Simulation summary

With r²SCAN, we obtain for tetragonal Ag1 In12 Mg3 (P4/mmm, No. 123) (remark: metallic, and in good metals electrons carry most of the heat) a longitudinal sound speed of 2.88 km/s and a minimum lattice thermal conductivity of 0.33 W/(m K).
Calculations on MnAl3 (P42/mnm) with r²SCAN yield a longitudinal sound speed of 7.31 km/s, a transverse sound speed of 4.49 km/s, a mean sound speed of 4.95 km/s, a Debye temperature of 582 K and a minimum lattice thermal conductivity of 1.4 W/(m K).
With r²SCAN, we obtain for rhombohedral C2 Cr1 V1 (R$\bar{3}$m, No. 166) (remark: metallic, and in good metals electrons carry most of the heat) a longitudinal sound speed of 9.65 km/s, a transverse sound speed of 5.84 km/s, a mean sound speed of 6.45 km/s, a Debye temperature of 927 K and a minimum lattice thermal conductivity of 2.8 W/(m K).